According to DFT-r2SCAN, Na2CdZnBr4 in I-42m has a unit cell volume of 559.7 Å³ and a number of formula units Z of 2.
According to DFT-r2SCAN, chalcopyrite CuInSe2 in I-42d has a unit cell volume (16 atoms) of 393.0 Å³.
At the DFT-r2SCAN level, tetragonal bismuth copper oxyselenide in P4/nmm shows a unit cell volume (8 atoms) of 138.6 Å³ and a volume per atom of 17.32 Å³.
At the r2SCAN+rVV10 level, hexagonal LuCoGeH2 in P-6m2 shows a unit cell volume (15 atoms) of 165.3 Å³.
According to PW91, monoclinic Cu2PbO2 in C2/c has a unit cell volume (20 atoms) of 309.7 Å³.
According to AM05, spinel FeV2O4 has a unit cell volume (Z = 8) of 570.6 Å³.
At the MACE-MPA-0 (machine-learned potential) level, tetragonal Ti2NiZn5 in I4/mmm shows a unit cell volume (16 atoms) of 230.1 Å³.
At the DFT-PBEsol level, monoclinic Cu2MgGeS2Se2 in C2 shows a unit cell volume (16 atoms) of 327.7 Å³.
According to DFT-PBEsol, orthorhombic Mg3Al in Fmmm has a unit cell volume of 330.7 Å³ and a number of formula units Z of 4.
According to r2SCAN+SOC, tetragonal Cu5Au2Al in I4/mmm has a unit cell volume (16 atoms) of 212.6 Å³.
According to r2SCAN+rVV10, orthorhombic IrBe2 in Cmcm has a unit cell volume of 120.0 Å³ and a number of atoms in the cell of 12.
At the DFT-r2SCAN level, trigonal CaAu2Se2 in P-3m1 shows a unit cell volume of 122.4 Å³, a number of formula units Z of 1 and a volume per atom of 24.49 Å³.
According to DFT (LDA), SbS2 in C2/m has a unit cell volume (Z = 4) of 283.4 Å³ and a volume per atom of 23.62 Å³.
According to DFT-r2SCAN, monoclinic EuB2O3F2 in P2_1/c has a unit cell volume of 317.4 Å³ and a number of atoms in the cell of 32.
At the DFT-PBE level, monoclinic InGa2Al3N6 in Cm shows a unit cell volume of 284.2 Å³ and a number of atoms in the cell of 24.
At the DFT-PBEsol level, tetragonal CoNiTe2O2 in P4mm shows a unit cell volume (6 atoms) of 104.0 Å³.
According to DFT-PBEsol, Mg2YSi2 in P4/mmm has a unit cell volume of 98.65 Å³, a number of formula units Z of 1 and a volume per atom of 19.73 Å³.
According to r2SCAN+rVV10+SOC, orthorhombic ZnSc2In in Cmcm has a unit cell volume (16 atoms) of 323.4 Å³.
At the DFT-r2SCAN level, BaSrGeO4 in Pnma shows a unit cell volume of 439.9 Å³, a number of formula units Z of 4 and a volume per atom of 15.71 Å³.
At the PET-OMat-S (machine-learned potential) level, rhombohedral RuNi in R-3m shows a unit cell volume (hexagonal axes, 12 atoms) of 150.2 Å³.
At the DFT-r2SCAN level, orthorhombic CsMn2SbBr2 in P222 shows a unit cell volume (Z = 12) of 2318 Å³.
At the DFT (LDA) level, HfGe in P-3m1 shows a unit cell volume of 76.86 Å³, a number of atoms in the cell of 4 and a volume per atom of 19.22 Å³.
At the WC level, trigonal BeCdNCl in P3m1 shows a unit cell volume (Z = 1) of 68.09 Å³.
At the SevenNet-0 (machine-learned potential) level, monoclinic Ba2SrGa2O6 in C2/m shows a unit cell volume of 396.9 Å³ and a number of atoms in the cell of 22.